Simulation summary

compound; space group; system; theory; remark; result
Ta2TeSe3; P-6m2; -; r2SCAN+rVV10; -; "Ta 5d orbital occupancy per atom 3.9; occupied Ta 5d band center relative to the Fermi level -2.84 eV; Te 5s orbital occupancy per atom 1.8; occupied Te 5s band center relative to the Fermi level -11.05 eV; Te 5p orbital occupancy per atom 4.1; occupied Te 5p band center relative to the Fermi level -2.84 eV"
K2B2S7; C2/c; p-type carriers; r2SCAN with spin–orbit coupling; -; "Seebeck coefficient α for a doping density of 1e+18/cm³ at 600 K 710 μV K⁻¹; Seebeck coefficient α for a doping density of 1e+19/cm³ at 600 K 512 μV K⁻¹; Seebeck coefficient α for a doping density of 1e+20/cm³ at 600 K 316 μV K⁻¹; Seebeck coefficient α for a doping density of 1e+21/cm³ at 600 K 136 μV K⁻¹"
Cu2HfSeS2; C2/m; -; r2SCAN; -; C46 1.7 GPa
MgCu2S2; R-3m; -; PBEsol; without LO-TO splitting; highest optical phonon frequency at Γ 348 1/cm
Ti3VC3; Cmcm; -; r2SCAN; -; "N_3d(EF) of Ti in states/(eV·Ti atom) 0.32; N_3d(EF) of V in states/(eV·V atom) 0.63; N_2p(EF) of C in states/(eV·C atom) 0.085"
Ta3Mo3Al2C4; P3m1; -; r2SCAN; -; volume per atom 13 Å³ per atom
HfO2; Pca21; substitutional Si impurity at the Hf site (Si_Hf); HSE06; -; "ZPL for capture of a valence-band hole (initial charge state -1) 4.85 eV; lattice reorganization energy λ (h⁺ capture, initial q = -1) 2.22 eV; average phonon energy for hole capture in charge state -1 50 meV; Huang–Rhys factor (lower bound) for hole capture in the -1 charge state 44.9; classical hole capture barrier from the configuration coordinate diagram (initial charge -1) 0.78 eV; peak emission energy Eem for hole capture at charge -1 (if radiative) 2.63 eV"
K2NiRh3F12; R-3m; -; HSE06; -; theoretical band gap in one spin channel 3.63 eV
KTaSe2; P63/mmc; -; SG4; -; ε(0) 13
Ca2TiO4; Pnma; substitutional Cl impurity at the O site (Cl_O), site 8d at 0.16 0.54 0.28; r2SCAN with HSE06 band edges; -; FWHM at 300 K of the luminescence from hole capture by a centre of charge 0 0.72 eV
Li2NiP4O12; Pnma; -; HSE06; -; "theoretical lowest direct bandgap 5.82 eV; density 2.94 g/cm3; E_hull (compound itself excluded from the hull) 16 meV per atom"
Pt2CoAl3; P4/mmm; -0.75% uniaxial strain along [110]; HSE06; -; "density of electronic states g(E) within roughly 0.2 eV on either side of the Fermi level 0.219 states/eV per atom; energy difference ΔE with respect to the unstrained lattice 0.507 meV per atom; applied uniaxial stress (σ > 0 for tension) -1.384 GPa"
Sn(100)/LiF(001); -; -; r2SCAN+rVV10; this method failed a lab check: a work of adhesion's change between two substrates; "W_sep 0.29 J m⁻²; effective work of adhesion min(W_sep, 2γ_metal) 0.29 J m⁻²; Young's contact angle 121 degrees"
CoSc7I12; R-3; -; r2SCAN+rVV10; -; "avg. Bader vol. (Co) 29.8 Å³; avg. Bader vol. (Sc) 12.4 Å³; avg. Bader vol. (I) 44.2 Å³"
VMn4B3; I4/mcm; (100) surface plane; r2SCAN; -; WF 4.0 eV
Zn2VO4; C2/m; -; MACE-MPA-0 (machine-learned potential); -; "Hill-averaged shear modulus GH 42.59 GPa; Hill-averaged Young's modulus 115.8 GPa; Voigt-Reuss-Hill Poisson ratio ν_VRH 0.359; aggregate compressional wave velocity VP 6.305 km s⁻¹; isotropic aggregate VS 2.957 km s⁻¹; θD from elastic constants 433.3 K"
Rh3Al5; P-6m2; -; PET-OMat-S (machine-learned potential); -; volume per atom 15 Å³ per atom
NaCu3O2; R-3m; -; r2SCAN+U; -; "density 4.70 g/cm3; E_hull (compound itself excluded from the hull) 84 meV per atom"
Y3InN; P63/mmc; -; r2SCAN; -; electron population outside the atomic regions per formula unit 0.05
PbBi2MgO6; R3; -; r2SCAN; -; "avg. Bader vol. (Pb) 14.0 Å³; avg. Bader vol. (Bi) 19.0 Å³; avg. Bader vol. (Mg) 4.9 Å³; avg. Bader vol. (O) 14.0 Å³"
Ag11Cr6O24; C2/m; -; r2SCAN+U; -; E_f -1.1 eV/atom
KGaSe2; I-4m2; -; an independent-particle absorption spectrum (r2SCAN, shifted to HSE06's gap); -; "theoretical absorption onset offset E_onset − Eg 0.39 eV; birefringence value (Δn) at λ = 589 nm 0.009; n(589 nm) 2.47"
AlAs; -; complex of H in an interstitial position and H in an interstitial position (H_i–H_i); r2SCAN; at or just beyond a band edge in HSE06; charge-state transition level (0/-2) referenced to the VBM 1.91 eV
Na6BaO4; P42/nmc; -; r2SCAN; -; "energy above the convex hull 32 meV per atom; E_coh per atom 3.38 eV/atom; density 3.12 g/cm3"